Ti3Mo (Cmcm); DFT-PBEsol; energy per atom referenced to the Immm structure: 24.96 meV atom⁻¹